crystal & space group & functional & result \\
\hline
tetragonal Gd2VO4(AsO4) & I-4m2 & DFT-r2SCAN & T_Curie 2.2 K; molecular-field ordering temperature 3.4 K; Weiss temperature θW -3.4 K; bandwidth of the spin-wave dispersion 0.30 meV \\
monoclinic Cs3Rb2OsO6 & C2/m & DFT-r2SCAN & T_Curie 21 K; molecular-field ordering temperature 30 K; Weiss temperature θW 30 K; bandwidth of the spin-wave dispersion 35 meV; magnon stiffness 87 meV Å²; exchange stiffness constant 0.14 pJ/m \\